DFT results

GaLa3O (space group Pm-3m), Cl atom occupying an O lattice site, 1 in 8 by MACE-MPA-0 (machine-learned potential) → ΔE_sub 4.58 eV
B2Hf2MgRu5 (space group P4/mbm), Mössbauer hyperfine parameters of 99Ru by r2SCAN → mean isomer shift δ with respect to metallic ruthenium -0.21 mm/s
rosiaite-type calcium metaantimonate, Li atom occupying a Ca lattice site by r2SCAN with HSE06 band edges → ZPL energy for electron capture by the 0 charge state 3.40 eV, dFC (electron capture, initial charge state 0) 1.22 eV, average vibrational quantum for electron capture by a centre of charge 0 58 meV, lower bound on the HR factor for electron capture at charge 0 21.0, classical electron capture barrier ΔEb (initial charge 0) 0.97 eV, photoluminescence peak energy for radiative recombination of a conduction-band electron with the defect in charge state 0 2.18 eV
potassium lanthanum hexacyanoferrate(II) (space group P-31c), (10-10) face, outermost layer 2 N, subsurface KLaN2, from the bulk band edges by HSE06 → surface electron affinity (EA) 1.29 eV
BaAu2In2 (space group I4/mmm) by r2SCAN → interband part of Im ε(ω) at a photon energy of 0.5 eV 31, interband part of Im ε(ω) at a photon energy of 0.75 eV 20, interband part of Im ε(ω) at a photon energy of 1 eV 18, interband part of Im ε(ω) at a photon energy of 1.25 eV 28, interband part of Im ε(ω) at a photon energy of 1.5 eV 30, interband part of Im ε(ω) at a photon energy of 2 eV 15
Rb3Cd7 (space group Cmmm) by r2SCAN → bulk modulus B 21 GPa
Ti5GaAl4 (space group P4/mmm) by PET-MAD-S 1.6 (machine-learned potential) → lowest optical-branch frequency at the BZ center (negative for an imaginary mode) 77.28 cm-1
Ge3La2Pd3 (space group Pmmn) by r2SCAN → volume-normalised absorption cross-section of a small spherical particle in water over 400–700 nm 20 μm²/μm³, volume-normalised absorption cross-section of a small spherical particle in water over 700–1350 nm 8.4 μm²/μm³